DFT results

amorphous La2O3, Y on La's site, mean over sites by HSE06 (remark: this method failed its lab check; a learned potential made the glass) => (+/0) level relative to the valence band maximum 0.65 eV, (+/0) level's depth below the conduction band minimum 4.11 eV
Mg3YRhNi7 in No. 8, Cd substituting for Mg (next to 1 Mg, 9 Ni, 3 Rh and 3 Y), 1-in-9 replacement by r2SCAN+SOC => electronic density of states near the Fermi level (within about 0.4 eV) 0.909 states/eV per atom
Co10Te3 in P63/mmc by r²SCAN => theoretical density 7.95 g cm⁻³, formation energy with respect to competing phases 192 meV/atom, energy of cohesion 4.03 eV per atom, density of states at the Fermi energy 0.55 per eV per atom
C12H7BrCl2O3S in No. 2 by r2SCAN+rVV10 => distance to the convex hull 291 meV/atom, energy of cohesion 4.98 eV per atom, theoretical density 1.97 g cm⁻³
InGa3N3As in No. 156 by GGA-PBEsol => wavenumber of the lowest-lying optical phonon at the Brillouin zone centre (negative if imaginary) 54.22 1/cm
AgPdF4 in No. 12, T = 300 K by r²SCAN => median phonon MFP for thermal transport 4.4 nm, median speed of heat-carrying phonons 2.2 km s⁻¹, median heat-carrier lifetime 2.1 ps
AgPuO4 in No. 12 by r2SCAN+U => DOS at the Fermi level 0.16 per eV per atom
RbCr5S8 in No. 12 by r²SCAN => critical temperature for antiferromagnetic order 134 K, molecular-field ordering temperature 257 K, Curie-Weiss temperature θCW 61 K
Sc3RhPd2 in No. 123 by r²SCAN => bulk resistivity times mean free path along the axis where the product is largest 10.7 ×10⁻¹⁶ Ω m²
Sn5Te6 in No. 12 by r²SCAN => magnetic moment per atom 0.00 μB per atom
HfGeO4 in No. 141 by GGA-PBEsol => harmonic mean of the directional hole effective masses 2.311 m0
V3C2 in No. 167, (0001) face, terminated by C over 3 V by r²SCAN => surface formation energy 3.54 J/m2